Compound & Symmetry & Method & Remark & Magnetic moment per formula unit [μB] \\
\hline
BHf$_5$Pb$_3$ & P6$_3$/mcm & r²SCAN & - & 0.00 \\
NaZnN & I4/mmm & r²SCAN & - & 0.00 \\
HMnO$_5$S & C2/c & PBE+U & - & 0.00 \\
Ag$_{23}$BaF$_{48}$Ni$_7$Zn & P-1 & r2SCAN+U & the magnetic order is undecided & 7.00 \\